First-principles data

r2SCAN meta-GGA gives Y5Ru4Ag (P4/mmm, No. 123) an energy above hull (E_hull) of 14 meV per atom, an E_coh of 5.21 eV/atom, an electronic density of states at the Fermi level N(EF) of 0.47 per eV per atom, a Sommerfeld constant without mass enhancement of 11.2 mJ/(mol K²) and a crystallographic density Dx of 7.79 g cm⁻³.
r2SCAN meta-GGA gives NbCoB4 (P6/mmm, No. 191) an energy above hull (E_hull) of 123 meV per atom, an E_coh of 6.37 eV/atom, an electronic density of states at the Fermi level N(EF) of 0.22 per eV per atom, a Sommerfeld constant without mass enhancement of 3.06 mJ/(mol K²) and a crystallographic density Dx of 6.63 g cm⁻³.